Calculated properties

Task: estimate the r2SCAN result for K<sub>3</sub>(CO<sub>3</sub>)<sub>2</sub> in Pnnm, no. 58.
Answer: g(E<sub>F</sub>) 0.78 per eV per atom

Q: What does r2SCAN give for BaRuTeO6 in P312?
A: The bandgap pressure coefficient α<sub>P</sub> is 1.1 meV/GPa, the computed band gap volume deformation potential is -0.10 eV, the computed V(∂E<sub>g</sub>^dir/∂V) is 0.16 eV, the d(log moment)/d(log volume) is 0.07 and the bulk modulus under hydrostatic loading is 89.3 GPa.